| Compound | Symmetry | System | Theory | Remark | Result |
|---|---|---|---|---|---|
| YRhPtSi2 | I-4m2 | neutral O interstitial, 25-atom cell | HSE06 | - | electronic DOS in a window of about ±0.4 eV centered on the Fermi energy 0.371 states/eV per atom |
| K3NpSb2Se6 | C2/m | - | r2SCAN+rVV10 | - | average Bader volume per K atom 21.5 Å3; average Bader volume per Np atom 22.6 Å3; average Bader volume per Sb atom 22.6 Å3; average Bader volume per Se atom 36.7 Å3 |
| stannite Cu2ZnSiS4 | I-42m | Mg on Cu's site, in the growth that favours it most | r2SCAN with HSE06 band edges | further charges may be stable | formation energy for E_F in the middle of the band gap 1.16 eV |
| TiWP2 | Imm2 | - | r2SCAN | - | ΔE_f -0.88 eV atom⁻¹ |
| V/GaSb(001) | - | - | r2SCAN | - | γ_int 0.67 J/m^2 |
| Ca(HF2)2 | Fddd | - | HSE06 | - | computed smallest direct gap 10.15 eV; computed fundamental gap including spin–orbit effects 10.15 eV |
| Mg2Pd9Sn | I4mm | tin-119 Mössbauer spectra | r2SCAN | - | isomer shift (IS) at the Sn site relative to CaSnO3 or SnO2 1.59 mm/s; Mössbauer quadrupole splitting of tin 0.14 mm/s; EFG tensor eigenvalue V_zz for Sn -1.72 ×10²¹ V/m²; quadrupole asymmetry parameter for tin 0.00 |
| CuTiTe2 | P21/m | - | r2SCAN | - | nearest-neighbour spacing d(Cu–Cu) 2.57 angstrom; nearest-neighbour Cu–Te distance 2.61 angstrom; nearest-neighbour Ti–Te distance 2.75 angstrom |
| ZrMnNiSi2 | I-4m2 | - | r2SCAN | - | shear modulus 78.5 GPa; Young's modulus of elasticity 200 GPa; Poisson ratio 0.27; mass per unit volume 6.08 g/cm^3; bulk modulus B 146 GPa; universal anisotropy index A^U 0.08 |
| (100) K2Cu2ZrTe4 surface | Fmm2 | - | r2SCAN+rVV10 | - | surface energy 0.22 J/m^2 |
| KAuS2 | Pmmm | - | TPSS | - | computed minimum direct energy gap 1.133 eV |
| Ni2MnPtO8 | P2/m | - | r2SCAN+U | - | DOS at the Fermi level 0.28 per eV per atom |